Bi4MgO9 [P2/c, monoclinic] was studied in HSE06, where its unit cell volume (Z = 2) equals 399.8 Å³ and its volume per atom equals 14.28 Å³.

CaZrH4 [P4/mmm, tetragonal] was studied in r2SCAN, where its unit cell volume (Z = 1) equals 63.66 Å³ and its volume per atom equals 10.61 Å³.

Within HSE06, Y2Rh2Cu [Immm, orthorhombic] is found to have a unit cell volume (Z = 2) of 193.1 Å³ and a volume per atom of 19.31 Å³.

Within SevenNet-0 (machine-learned potential), Sc3Pd2AlGa3 [P-6] is found to have a unit cell volume (Z = 1) of 160.8 Å³.

Within PBEsol, Pt6FeIr [P-3m1, trigonal] is found to have a unit cell volume (Z = 2) of 233.9 Å³.

CsCl-type AgZn was studied in PET-OMat-S (machine-learned potential), where its unit cell volume equals 32.29 Å³, its number of atoms in the cell equals 2 and its volume per atom equals 16.15 Å³.

RbAgSe [P4/nmm] was studied in AM05, where its unit cell volume (6 atoms) equals 167.8 Å³.

Within SevenNet-0 (machine-learned potential), Zn2C [P63/mmc] is found to have a unit cell volume (6 atoms) of 82.19 Å³.

BaCd2 [P6/mmm, hexagonal] was studied in PBEsol, where its unit cell volume equals 91.56 Å³, its number of formula units Z equals 1 and its volume per atom equals 30.52 Å³.

Hf2N [P-3m1] was studied in PBEsol, where its unit cell volume (Z = 1) equals 45.64 Å³.

NbMoAs2 [Pc] was studied in PBEsol, where its unit cell volume (8 atoms) equals 131.6 Å³.

SrCO3 [Cmcm] was studied in r2SCAN, where its unit cell volume equals 343.0 Å³ and its number of formula units Z equals 4.

Within r2SCAN, TiNbVN3 [Imm2, orthorhombic] is found to have a unit cell volume (12 atoms) of 116.3 Å³ and a volume per atom of 9.689 Å³.

Within LDA, Cu2SSe [P3m1, trigonal] is found to have a unit cell volume of 210.8 Å³ and a number of formula units Z of 3.

wurtzite MgTe was studied in PBE, where its unit cell volume (4 atoms) equals 137.9 Å³.

Sr5TaSb3O15 [P3m1] was studied in HSE06, where its unit cell volume equals 320.2 Å³, its number of atoms in the cell equals 24 and its volume per atom equals 13.34 Å³.

Within r2SCAN, Sc4MgB4ON2 [P-3m1] is found to have a unit cell volume of 126.7 Å³ and a number of atoms in the cell of 12.

MnSO4 [Pmn21] was studied in HSE06, where its unit cell volume equals 140.8 Å³ and its number of atoms in the cell equals 12.

Ti3Ru2Cu [P4/mmm, tetragonal] was studied in r2SCAN, where its unit cell volume (Z = 1) equals 86.53 Å³.

Within r2SCAN, Sr2Ca2Fe4O9 [I4/mmm, tetragonal] is found to have a unit cell volume (34 atoms) of 429.4 Å³ and a volume per atom of 12.63 Å³.

Within PBEsol, EuZn2P2 [P-3m1, trigonal] is found to have a unit cell volume of 94.02 Å³ and a number of formula units Z of 1.

Within HSE03+SOC, BaRhZn2 [R-3m, rhombohedral] is found to have a unit cell volume (hexagonal axes, 12 atoms) of 287.5 Å³.

Within r2SCAN, TiRuAl2 [Fm-3m, cubic] is found to have a unit cell volume of 231.3 Å³ and a number of atoms in the cell of 16.

Sc5SbP3Se [Cm, monoclinic] was studied in PBEsol, where its unit cell volume (20 atoms) equals 393.7 Å³ and its volume per atom equals 19.69 Å³.

TiCrN2 [Fd-3m, cubic] was studied in PET-OMat-S (machine-learned potential), where its unit cell volume equals 585.3 Å³, its number of atoms in the cell equals 64 and its volume per atom equals 9.145 Å³.

Within PBE, AlInGa2O6 [Cm] is found to have a unit cell volume of 234.3 Å³ and a number of formula units Z of 2.

Within LDA, LiCu2Zn [P4/mmm, tetragonal] is found to have a unit cell volume (4 atoms) of 45.22 Å³.

Within SevenNet-0 (machine-learned potential), PdAg2 [P-3m1] is found to have a unit cell volume (Z = 1) of 51.33 Å³.

Within r2SCAN, Ca2HfMnC2N2 [P63/mmc, hexagonal] is found to have a unit cell volume (16 atoms) of 202.7 Å³.

Ti2Ta2VN5 [I4mm] was studied in RPBE, where its unit cell volume equals 203.6 Å³ and its number of formula units Z equals 2.

ordered Mg0.5Zn0.5Te0.5S0.5 [R3m, rhombohedral] was studied in r2SCAN+rVV10, where its unit cell volume (hexagonal axes) equals 305.8 Å³ and its number of atoms in the cell equals 12.

InGa5As6 [P31m] was studied in r2SCAN, where its unit cell volume (12 atoms) equals 283.5 Å³ and its volume per atom equals 23.62 Å³.